Crystal	Space group	Case	Theory	Longest O–X distance (X = first-shell neighbor) [Å]	Mean strain normal to the load axis [%]
CuO (copper oxide)	Cmce, #64	+1% axial strain in the [100] direction	r2SCAN	1.974	-0.571